Simulation summary

1. PdMgLaGe₂ [No. 119], (001)-oriented surface, top layer MgPd, then Ge: r2SCAN work function 3.89 eV
2. Co₂GdBaO₅ [No. 123], (001)-oriented surface, top layer BaO, then Co: r2SCAN work function 2.02 eV
3. Cu₃SiO₄ [No. 121], (114)-oriented surface, top layer a half-occupied layer of Cu, then 2 O: r2SCAN work function 5.79 eV
4. Fe2Al3Si3 [P21/c], (001) surface, ending in 2 Si over Si: r2SCAN work function 4.27 eV
5. ZnCo₂Mo [No. 225], (111)-oriented surface: r2SCAN work function 4.76 eV
6. telluronevskite (Bi3TeSe2) [P-3m1], (0001) surface: r²SCAN+rVV10 work function 4.50 eV
7. AlZn₂Hf [No. 123], (212)-oriented surface: r2SCAN work function 4.05 eV
8. ordered Zr₀.₂₅Ti₀.₇₅ [No. 191], (101̄1)-oriented surface: r2SCAN work function 3.67 eV